Calculated properties

r²SCAN gives Na2Cu2PuS4 (#12) an electron density of states mass of 11 m_e, an effective density of conduction states at 300 K of 8.9e+20 per cm³, a distance to the next conduction band of its spin of 0.02 eV, a hole mass of 1.6 m_e, a hole density of states mass of 3.5 m_e and an effective density of valence states at 300 K of 1.7e+20 per cm³.
PBEsol predicts that a (100) slab of Sr2HfSnO6 (#87) (5.7 Å film) has a surface energy of 1.14 J/m².
HSE06 gives Zn2SnSiAs4 (#121) (-1.6% biaxial strain in the (001) plane) a volume of 23.0 Å³ per atom.
r2SCAN+U gives BaMn2(P2O7)2 (#2) an elastic constant (C11) of 156 GPa, an elastic constant (C12) of 60.2 GPa, an elastic constant (C13) of 18.8 GPa, an elastic constant (C22) of 157 GPa, an elastic constant (C23) of 22.1 GPa and an elastic constant (C33) of 84.9 GPa.
r2SCAN+U predicts that Ag2FeInO4 (#164) has an energy above hull of 28 meV/atom and a density of 6.86 g/cm³.
r2SCAN+rVV10 predicts that amorphous Si46Al31Mg23 oxide (remark: a learned potential made the glass) has a density of 2.681 g/cm³, a Young's modulus of 94.658 GPa, a mean coordination of the cations of 4.322, a mean bond length of 1.787 Å and a formation energy of -3.043 eV/atom.
r²SCAN predicts that YNiAl2 (#65) has a plasma frequency of 5.02 eV, a rms Fermi velocity of 5.29 ×10⁵ m/s, a resistivity times mean free path of 11.0 ×10⁻¹⁶ Ω m², a lowest plasma frequency of 2.74 eV, a highest plasma frequency of 6.47 eV and a resistivity times mean free path along best axis of 6.60 ×10⁻¹⁶ Ω m².
r²SCAN gives half-Heusler GdPtSb a distance to the next valence band of its spin of 0.00 eV.